| Crystal | Symmetry | System | Theory | Remark | Result | observed |
|---|---|---|---|---|---|---|
| CeNbN3 | P21/m | - | r2SCAN | - | m* of holes at 20° from the c-axis 0.88 m0; b-axis hole mass mh,b 0.93 m0; mh at 20° to the (100) plane normal 3.9 m0 | - |
| GeSi2 | P-3m1, #164 | (0001) biaxial strain, ε = -1.2% | HSE06 | - | mean atomic volume 20.5 Å³/atom | - |
| calcium zirconate | R-3c, #167 | using the SrZrO3 cell parameters | HSE06+BSE | - | BSE refractive index at 589 nm 2.176 | unstrained CaZrO3 (orthorhombic perovskite, Pnma): refractive index = 2.05 (at 589 nm, least principal value) |
| copper ultraphosphate | P-1, #2 | - | r2SCAN | - | C45 1.0 GPa; C46 -0.4 GPa; C56 -3.8 GPa | - |
| lithium yttrium platinum oxide (LiY2PtO6) | P2_1/c, #14 | - | HSE06 | - | calculated bandgap 1.12 eV | - |
| SrVTeO6 | P-31c, #163 | - | r2SCAN | - | magnetic moment per atom 0.00 μB/atom | - |
| Tl3Ce2CrSe6 | C2/m | - | r2SCAN+rVV10 | - | ΔHf -1.23 eV atom⁻¹ | - |
| Sn3Ge4C | P3m1, #156 | - | r2SCAN | - | mean atomic volume 24.0 Å³/atom | - |
| DyZn2 | Imma | - | r2SCAN | - | plasma frequency 4.3 eV; rms Fermi velocity √⟨v_F²⟩ 0.50 ×10⁶ m/s; N(EF) for both spins 0.53 per eV per atom; EPC constant λ 0.49; transport electron-phonon coupling constant 0.52; energy below which phonons contribute 50% of the transport coupling constant λtr 11 meV | - |
| Zr3Zn5 | Cmcm | - | r2SCAN | - | Zr 4d projected DOS at the Fermi level (states/eV per Zr atom) 1.25; Zn 3d projected DOS at the Fermi level (states/eV per Zn atom) 0.019 | - |
| HfNbIr2 intermetallic | P4/mmm, #123 | - | r2SCAN | - | first-neighbor distance r(Hf–Ir) 2.81 angstrom; first-neighbor distance r(Nb–Ir) 2.82 angstrom | - |
| amorphous B55H45 at 1.864 g/cm³ | - | - | r2SCAN+rVV10 | a learned potential made the glass | E 162.662 GPa; average CN 6.302; mean bond length 1.755 angstrom; E_form 0.104 eV atom⁻¹; P 20.832 GPa | - |
| BiMnIn2S6 | P21/m | - | r2SCAN+rVV10 | - | modulus of the manganese nuclear quadrupole coupling e²Qq/h 18.8 MHz; highest-frequency Mn NQR line 5.53 MHz | - |
| YHBr3 | P2/c, #13 | - | HSE06 | - | calculated bandgap 5.11 eV | - |
| YbFe(PO4)2 | C2/m | - | r2SCAN+U | - | m*_DOS (electrons) 28 m0; effective density of states in the conduction band at 300 K 3.7e+21 per cm³; energy offset of the next same-spin conduction band 1.87 eV; valence-band hole effective mass 2.5 m0; hole DOS mass mdh 4.1 m0; effective density of states for holes at T = 300 K 2.1e+20 per cm³ | - |
| TiPtCu2 intermetallic | P2_1/m, #11 | - | r2SCAN | - | CIELAB lightness L* 79; CIE 1976 a* coordinate -1; b* (CIELAB color) 4; CIELAB chroma 4 | - |
| Fe5GeB2 | I4/mcm, #140 | - | r2SCAN | - | magnetic moment per atom 1.46 μB/atom | - |
| YbPd3 | Pm-3m | - | r2SCAN | - | Drude plasma energy ħΩ_p 3.35 eV; root-mean-square Fermi velocity 1.76 ×10⁵ m/s; ρ0λ product 11.9 ×10⁻¹⁶ Ω m² | - |
| cesium thallium silver chloride (CsTlAg2Cl4) | I222, #23 | - | r2SCAN+rVV10 | - | principal component of the electric field gradient at the cesium site 2.60 ×10²¹ V/m²; asymmetry parameter of the electric field gradient at Cs 0.54; modulus of the cesium nuclear quadrupole coupling e²Qq/h 0.215 MHz; highest-frequency Cs NQR line 0.045 MHz; principal component of the electric field gradient at the thallium site -3.29 ×10²¹ V/m²; asymmetry parameter of the electric field gradient at Tl 0.03 | - |
| SbP3O9 | Cc, #9 | hole transport | r2SCAN with spin–orbit coupling | The holes are so heavy that they may hop rather than move in bands, which the calculation assumes | Seebeck coefficient S at T = 600 K and doping concentration 1e+18 cm⁻³ 783 μV/K; Seebeck coefficient S at T = 600 K and doping concentration 1e+19 cm⁻³ 584 μV/K; Seebeck coefficient S at T = 600 K and doping concentration 1e+20 cm⁻³ 385 μV/K; Seebeck coefficient S at T = 600 K and doping concentration 1e+21 cm⁻³ 183 μV/K | - |
| ScHfAu4 intermetallic | C2/m, #12 | - | PET-OMat-S (machine-learned potential) | - | bulk elastic modulus 135 GPa | - |
| ThMnPN | P4/nmm | - | HSE06 | - | calculated smallest direct gap 1.68 eV; calculated electronic band gap Eg with SOC included 1.49 eV | - |
| KLiBiF6 | P-31c | - | r2SCAN | - | modulus of the lithium nuclear quadrupole coupling e²Qq/h 0.040 MHz; highest-frequency Li NQR line 0.020 MHz; principal component of the electric field gradient at the bismuth site 8.40 ×10²¹ V/m²; asymmetry parameter of the electric field gradient at Bi 0.00; modulus of the bismuth nuclear quadrupole coupling e²Qq/h 85.7 MHz; highest-frequency Bi NQR line 14.3 MHz | - |
| CNAS (Ca3Al3NbSi2O14) | - | point defect B(Si) | r2SCAN with HSE06 band edges | - | (0/−) defect level above the top of the valence band 1.93 eV; (0/−) defect level below the bottom of the conduction band 3.66 eV | - |